- MnFe₅ in No. 123, double counting: fixed, bands: pbesol, kelvin: 600: PBEsol+DMFT at 600 K with a fixed double counting relative DMFT spectral weight of the magnetic ions at the poorer gap edge (taken as 0 for no gap or a gap set by a wide band) 0.00 %
- Pd₁₄PtZn in No. 38: DFT (r2SCAN) number of 4d electrons per palladium atom in filled states 9.3, occupied Pd 4d band center relative to the Fermi level -2.59 eV, number of 5d electrons per platinum atom in filled states 9.0, occupied Pt 5d band center relative to the Fermi level -3.02 eV, number of 3d electrons per zinc atom in filled states 10, occupied Zn 3d band center relative to the Fermi level -6.97 eV
- GaAlNP in R3m, at 6 GPa: DFT (LDA) cell volume per atom 14.5 A^3/atom
- Sr₂LuPO₆ in No. 225, initial space group R3̄: DFT (r2SCAN) static dielectric constant 19.0
- BaSi4O9 in P-6c2: DFT (r2SCAN) maximum thickness-mode coupling k_t² for longitudinal bulk acoustic waves 0.0 %, piezoelectric charge coefficient d33 along the direction of its maximum 0.0 pC/N, largest e33 over all crystal orientations 0.00 C m⁻², highest e31,f of a substrate-clamped film 0.01 C m⁻², maximum longitudinal piezoelectric voltage coefficient 0.4 mV m/N, highest thin-film figure of merit for energy harvesting (e31,f²/ε) 0.0 GPa
- AlRhPdZn in No. 216: WC minimum optical phonon frequency ω_min at the Γ point (imaginary modes negative) 160.3 cm-1
- V₇S₈ in No. 2: PBEsol+U high-frequency relative permittivity 16.8, lattice contribution to the static dielectric constant 3.55, refractive index n 4.10, n_max − n_min 1.762, electronic zero-frequency reflectivity R(0) 0.369, αe 48.8 Å³ per formula unit
- crystalline Mo₃Ti–a-ZrO₂ interface: r2SCAN with HSE06 band edges (remark: a learned potential made the glass; doubtful) hole barrier height 3.939 eV